First-principles data

Task: estimate the DFT-r2SCAN result for FeAgZn (space group P4/nmm).
Answer: states at the Fermi level 0.43 per eV per atom

Q: What does r2SCAN+U give for Bi₂Cu₃O₈ (space group P2₁/c, No. 14)?
A: The states at the Fermi level is 0.34 per eV per atom.

Q: What does DFT-r2SCAN give for Au₄Ba₃In₂Mg₂ (space group P-3m1, No. 164)?
A: The states at the Fermi level is 0.61 per eV per atom.

Task: estimate the DFT-r2SCAN result for Cl₁₇Yb₈ (space group C2/c, No. 15).
Answer: states at the Fermi level 0.92 per eV per atom

Task: estimate the DFT-r2SCAN result for MgAu8Ga2 (space group P-1).
Answer: states at the Fermi level 0.22 per eV per atom

Q: What does DFT-r2SCAN give for ZrPt5Si (space group P4/mmm)?
A: The states at the Fermi level is 0.18 per eV per atom.

Q: What does DFT-r2SCAN give for La2ScZrP4 (space group P2/m)?
A: The states at the Fermi level is 0.23 per eV per atom.

Task: estimate the DFT-r2SCAN result for NiRh18Zn10B8 (space group P4/mbm).
Answer: states at the Fermi level 0.28 per eV per atom

Task: estimate the DFT-r2SCAN result for Sc3Mn4Ge4 (space group Immm).
Answer: states at the Fermi level 0.71 per eV per atom

Task: estimate the DFT-r2SCAN result for Ge₃Ho₃Ru₂ (space group Cmcm, No. 63).
Answer: states at the Fermi level 0.37 per eV per atom

Q: What does DFT-r2SCAN give for CuRh₃Zn₄ (space group I4/mmm, No. 139)?
A: The states at the Fermi level is 0.25 per eV per atom.

Q: What does DFT-r2SCAN give for Cr₂MnV (space group I4/mmm, No. 139)?
A: The states at the Fermi level is 0.21 per eV per atom.

Task: estimate the DFT-r2SCAN result for Sr3BiO6 (space group R-3).
Answer: states at the Fermi level 0.70 per eV per atom

Task: estimate the DFT-r2SCAN result for Mo₅NiTa₆ (space group Immm, No. 71).
Answer: states at the Fermi level 0.54 per eV per atom

Task: estimate the DFT-r2SCAN result for Al₃Ge₂MnTi₃ (space group P-62m, No. 189).
Answer: states at the Fermi level 0.34 per eV per atom

Task: estimate the DFT-r2SCAN result for BaGe₂Ir₂ (space group P2₁/c, No. 14).
Answer: states at the Fermi level 0.34 per eV per atom